{"formula": "HfTaC₂", "sg": "R-3m", "xc": "Eliashberg theory (on r²SCAN's linear response, with PBEsol's spin-orbit correction)", "coherence length without defects in r2SCAN, with any correction for spin-orbit coupling [nm]": 178, "product of λ and the phonons' mean square energy in r2SCAN, with any correction for spin-orbit coupling [meV²]": 1235, "logarithmic mean energy of the phonons that couple [meV]": 27.8}
{"formula": "Fm-3m NaBr(100) on P-3m1 BaMg2Sb2(0001)", "xc": "r²SCAN+rVV10 with HSE06 band edges", "valence offset (film less substrate) [eV]": -3.61, "conduction offset (film less substrate) [eV]": 0.565}